Simulation summary

HfZrTi2Nb2N6 (space group Amm2)
functional: DFT-PBEsol
remark: doubtful: it relaxed to a cell whose proportions differ from the given one's by over 8%
unit cell volume: 253.4 Å³
number of formula units Z: 2
volume per atom: 10.56 Å³